Computed values

ScTiCr4 (space group I-4m2) / r2SCAN / E_hull: 207 meV atom⁻¹ / cohesive energy Ec: 3.57 eV atom⁻¹ / density of states at the Fermi level: 0.96 per eV per atom / band-structure Sommerfeld coefficient γ_band: 13.50 mJ/(mol K²) / calculated density: 5.35 g/cm³
BiAl3O6 (space group Cmc21) / PET-MAD, harmonic, on a structure that the potential relaxed and DFT didn't / ω_upper/ω_lower of the lowest phonon gap (MLIP, 1 if none): 1.04 / MLIP zero-point energy E_ZPE: 80.6 meV atom⁻¹ / MLIP vibrational entropy S_vib at 298 K: 156 J/(mol K)
amorphous Sn56Hf23Al21 oxide / r²SCAN+rVV10 (remark: a learned potential made the glass) / vibrational contribution to the entropy at 300 K: 2.25 k_B per atom / phonon zero-point energy: 72.7 meV atom⁻¹
Pt5Te4 (space group P21/c) / r2SCAN / E_hull: 4 meV atom⁻¹ / cohesive energy Ec: 4.50 eV atom⁻¹ / density of states at the Fermi level: 0.33 per eV per atom / band-structure Sommerfeld coefficient γ_band: 6.93 mJ/(mol K²) / calculated density: 12.55 g/cm³ / spin-orbit-corrected formation energy per atom: -0.298 eV atom⁻¹
Ti2Al (space group I4/mcm) / PBEsol+DMFT / electronic specific heat coefficient: 10.086 mJ/(mol K²)
Ca5Te4Se (space group Immm) / r²SCAN+rVV10 / S_vib at 50 K: 51 J/(mol K) / S_vib at 100 K: 150 J/(mol K) / S_vib at 200 K: 297 J/(mol K) / S_vib at 298 K: 391 J/(mol K) / S_vib at 600 K: 562 J/(mol K) / S_vib at 1000 K: 688 J/(mol K)
SrNiGeN(100) slab (space group P4/nmm), film thickness 7.5 Å / PBEsol+DMFT / electronic specific heat coefficient: 3.516 mJ/(mol K²)
Hg2CrF2 (space group P4/mbm) / r²SCAN+rVV10 / E_hull: 177 meV atom⁻¹ / cohesive energy Ec: 2.89 eV atom⁻¹ / density of states at the Fermi level: 0.11 per eV per atom / band-structure Sommerfeld coefficient γ_band: 1.30 mJ/(mol K²) / calculated density: 8.96 g/cm³ / spin-orbit-corrected formation energy per atom: -1.502 eV atom⁻¹
Ba2CaSeO6 (space group Fm-3m) / PET-OMAD-S (machine-learned potential) / lowest q = 0 optical phonon frequency ν_opt (minus sign if imaginary): 112.3 cm-1 / average linear thermal expansion coefficient at 300 K: 11.30 10⁻⁶/K / Grüneisen constant γ at 300 K: 1.641 / Cp at 300 K: 203.4 J/(mol K) / standard entropy at 298.15 K: 222.4 J/(mol K)
SrRuIrAs2 (space group I-4m2) / PBEsol+DMFT / electronic specific heat coefficient: 4.890 mJ/(mol K²)
Pt2NiGe (space group Fmmm) / r2SCAN / heat capacity Cv at 50 K: 37.2 J/(mol K) / heat capacity Cv at 100 K: 71.2 J/(mol K) / heat capacity Cv at 200 K: 90.8 J/(mol K) / heat capacity Cv at 298 K: 95.6 J/(mol K) / heat capacity Cv at 600 K: 98.8 J/(mol K) / heat capacity Cv at 1000 K: 99.2 J/(mol K)
ZnHfNbC (space group P2/m) / PBEsol+DMFT / electronic specific heat coefficient: 5.732 mJ/(mol K²)
ZrTi3N4 (space group Cmmm) / r²SCAN, quasi-harmonic to first order, at constant pressure, with the electrons' part, if any / Cp(300 K) from r2SCAN: 156.0 J/(mol K)
YMgAl (space group P-62m) / r2SCAN / heat capacity Cv at 50 K: 16.2 J/(mol K) / heat capacity Cv at 100 K: 42.3 J/(mol K) / heat capacity Cv at 200 K: 63.3 J/(mol K) / heat capacity Cv at 298 K: 69.3 J/(mol K) / heat capacity Cv at 600 K: 73.5 J/(mol K) / heat capacity Cv at 1000 K: 74.4 J/(mol K)
Sc8Ti9RhB36 (space group R-3m) / r²SCAN, harmonic, at constant volume / constant-volume heat capacity at 298 K (r2SCAN, harmonic approximation): 821 J/(mol K)
Ca2IrAg (space group P4/mmm) / r2SCAN / E_hull: 97 meV atom⁻¹ / cohesive energy Ec: 3.83 eV atom⁻¹ / density of states at the Fermi level: 0.27 per eV per atom / band-structure Sommerfeld coefficient γ_band: 2.56 mJ/(mol K²) / calculated density: 7.17 g/cm³ / spin-orbit-corrected formation energy per atom: -0.265 eV atom⁻¹